Rb3NpPu2S6 (C2/m)
functional: r2SCAN+rVV10
effective mass of electrons: 11.00 mₑ

Tl2PaU2S6 (C2/m)
functional: r2SCAN+rVV10
effective mass of electrons: 2.30 mₑ

Ag2Cr2SiS6 (C2/m)
functional: r2SCAN
effective mass of electrons: 2.10 mₑ

TlYGeCl6 (P312)
functional: r2SCAN+rVV10
effective mass of electrons: 1.70 mₑ

Na2Np2HfS6 (C2/m)
functional: r2SCAN
effective mass of electrons: 0.49 mₑ

KCaSbBr2Cl4 (C2)
functional: SCAN+rVV10
effective mass of electrons: 1.18 mₑ

K3PrDy2O6 (C2/m)
functional: r2SCAN
effective mass of electrons: 0.73 mₑ

ordered In0.25Ga0.75N (R3m), strained +4.5% in shear between [0001] and [1-100]
functional: PBEsol
effective mass of electrons: 0.09 mₑ

MgZn6Te7 (R3m)
functional: PBEsol
effective mass of electrons: 0.09 mₑ

C6H8CuN6O8 (P21/c)
functional: r2SCAN+rVV10
effective mass of electrons: 38.00 mₑ

ScInCrF6 (C2)
functional: r2SCAN+U
effective mass of electrons: 8.60 mₑ

YO(NO3) (Aem2)
functional: r2SCAN+rVV10
effective mass of electrons: 4.10 mₑ